Pt5Se4 (001) (P21/c) on top of CaH2 (100) (Pnma)
functional: r²SCAN+rVV10
shortest distance across: 1.61 Å
interface dipole: 1.43 eV

Ba3WO5Cl2 in Cmcm, orthorhombic
functional: r2SCAN
volume: 21.1 Å³/atom

amorphous titanium-zirconium (53 at.% Ti and 47 at.% Zr)
functional: r2SCAN
remark: a learned potential made the glass; some cells are partly ordered; this method failed its lab check
total thermal conductivity (100 K): 2.01 W/(m K)
total thermal conductivity (150 K): 2.83 W/(m K)
total thermal conductivity (200 K): 3.61 W/(m K)
total thermal conductivity (250 K): 4.38 W/(m K)
total thermal conductivity (400 K): 6.70 W/(m K)
total thermal conductivity (500 K): 8.27 W/(m K)

BaY2ZnS5 in I4/mcm, tetragonal
functional: r²SCAN shifted to the HSE06 gap
theoretical onset above band gap: 0.86 eV
onset of direct absorption at 10 per μm: 3.51 eV
direct absorption at 589 nm: 0.00 per μm
efficiency of an ideal solar cell 0.5 μm thick by direct absorption: 4.9 %

NiPd in C2/m, monoclinic
functional: HSE06
theoretical band gap: 0.00 eV

ScGe3 in Cmcm, (001) surface, ending in ScGe3 over ScGe3
functional: r2SCAN
surface energy: 1.06 J/m2

Ni2O(BO3) in Pnma, orthorhombic
functional: r²SCAN+U
energy above hull: 10 meV/atom
density: 5.01 g/cm³

YFeRhGe2 in I-4m2
functional: r2SCAN
bulk modulus: 127 GPa

gamma-ZrH in P42/mmc
functional: r2SCAN
electrons outside the atoms per formula unit: 0.02

SrIn6Sn2 in P-3m1, trigonal
functional: r2SCAN
states at the Fermi level per eV per atom of its element (Sr 4d): 0.26
states at the Fermi level per eV per atom of its element (In 5s): 0.095
states at the Fermi level per eV per atom of its element (In 5p): 0.25
states at the Fermi level per eV per atom of its element (Sn 5s): 0.066
states at the Fermi level per eV per atom of its element (Sn 5p): 0.30

In2Se3 in Imm2, orthorhombic, Br-on-Se substitution (Br_Se), 2a site at (0, 0, 0.28)
functional: r²SCAN+rVV10 with HSE06 band edges
transition level above valence band (+1/0): 1.12 eV
transition level below conduction band (+1/0): 0.01 eV

InGaZnO4 (11-20) (R3m)/TiO2 (101) (P42/mnm)
functional: r²SCAN+rVV10 with HSE06 band edges
valence offset (film less substrate): -0.272 eV
conduction offset (film less substrate): -0.660 eV

ZrNbTe3 in C2/m, monoclinic
functional: r²SCAN+rVV10
electrons per atom (filled shells, Zr 4d): 3.1
band centre from the Fermi level (filled shells, Zr 4d): -3.02 eV
electrons per atom (filled shells, Nb 4d): 4.4
band centre from the Fermi level (filled shells, Nb 4d): -2.28 eV
electrons per atom (filled shells, Te 5s): 1.7
band centre from the Fermi level (filled shells, Te 5s): -11.94 eV

CuMn7(PO4)12 in P1, triclinic
functional: r²SCAN+U
mean Bader charge (Cu): 1.60 e
mean Bader charge (Mn): 2.17 e
mean Bader charge (P): 3.90 e
mean Bader charge (O): -1.32 e

Y2GeO5 in P21/c, monoclinic, n-type carriers
functional: r²SCAN+SOC
Seebeck coefficient at 900 K (doping 1e+18 per cm³): -549 μV/K
Seebeck coefficient at 900 K (doping 1e+19 per cm³): -353 μV/K
Seebeck coefficient at 900 K (doping 1e+20 per cm³): -169 μV/K

Cs3TaSe4 in Pnma, orthorhombic
functional: r²SCAN+SOC
valence spin splitting: 0.00 meV
valence spin splitting coefficient α: 0.00 eV Å
conduction spin splitting: 0.00 meV
conduction spin splitting coefficient α: 0.00 eV Å

InN (11-20) (P63mc)/V2Se9 (110) (C2/c)
functional: r²SCAN+rVV10 with HSE06 band edges
valence offset (film less substrate): -0.39 eV
conduction offset (film less substrate): -1.24 eV

Sr3Pt4Sb4 in Immm, orthorhombic
functional: r²SCAN+rVV10
energy of formation: -0.93 eV/atom

Cr2Pd9Ag in P4/mmm, tetragonal
functional: r2SCAN
nearest neighbours (Cr–Pd): 2.72 Å
nearest neighbours (Pd–Pd): 2.74 Å
nearest neighbours (Pd–Ag): 2.77 Å

Ag2CuSbTe4 in I-42m, tetragonal
functional: r2SCAN
lowest optical phonon at the zone centre (negative if imaginary): 36.83 cm⁻¹

ZnSc2VO6 in P1, triclinic
functional: r²SCAN+U and HSE06
remark: signs depend on the cell's orientation
piezoelectric stress coefficient (e31): -1.75 C/m²
piezoelectric stress coefficient (e32): -1.92 C/m²
piezoelectric stress coefficient (e33): -2.61 C/m²
piezoelectric stress coefficient (e34): 0.36 C/m²
piezoelectric stress coefficient (e35): -0.25 C/m²
piezoelectric stress coefficient (e36): -0.05 C/m²

Ba5CAs2 in P21, monoclinic
functional: r2SCAN
density: 4.58 g/cm³
energy above competing phases: 41 meV/atom
cohesive energy: 3.78 eV/atom

Mg3PdAg2 in P4/mmm, tetragonal
functional: r2SCAN
plasma energy (a): 8.2 eV
plasma energy (c): 7.3 eV

LaGa2 in P6/mmm, hexagonal, -1% uniaxial deformation along [1-100]
functional: r2SCAN
theoretical band gap: 0.00 eV
lab value: unstrained LaGa2 (P6/mmm): band gap = 0 eV (a metal, no gap)

Cd4Be3Si3O12Te in P-43n
functional: r2SCAN
remark: signs depend on the cell's orientation
electrons' part of the Pockels coefficient (r41): 0.22 pm/V

Y2Pd9Te in P4/mmm, tetragonal
functional: r2SCAN
shear modulus: 51.2 GPa
Young's modulus: 137 GPa
Poisson ratio: 0.34
density: 10.3 g/cm³
hydrostatic bulk modulus: 140 GPa
universal anisotropy index: 0.29

NiU2O6 in P321
functional: r²SCAN+U shifted to the HSE06 gap
refractive index at long wavelengths: 2.17
electronic permittivity: 4.70
refractive index at 589 nm: 2.23
birefringence at long wavelengths: 0.011
birefringence at 589 nm: 0.014
Abbe number: 26

Ba3InSe4Br in I4/mcm, In vacancy
functional: HSE06
transition level above valence band (+3/+1): 0.59 eV
transition level below conduction band (+3/+1): 2.56 eV
transition level above valence band (+1/-1): 1.29 eV
transition level below conduction band (+1/-1): 1.86 eV
transition level above valence band (-1/-3): 1.65 eV
transition level below conduction band (-1/-3): 1.50 eV

Ti2Rh in I4/mmm, tetragonal, (100) biaxial strain, ε = -1%
functional: r²SCAN+D3(BJ)-ATM
volume: 14.9 Å³/atom

Rb2TaNiS4 in Fddd, orthorhombic
functional: r²SCAN+rVV10 shifted to the HSE06 gap
refractive index at 589 nm (along a): 2.33
refractive index at 589 nm (along b): 2.11
refractive index at 589 nm (along c): 2.02

WCrAl2 in F-43m, cubic
functional: HSE06
theoretical band gap: 0.00 eV

GeSe2 in I4/mcm, tetragonal
functional: PBEsol
remark: doubtful: differences from other cells or methods may come from unequal k-meshes, smearings or other settings
lowest optical phonon at the zone centre (negative if imaginary): -71.12 cm⁻¹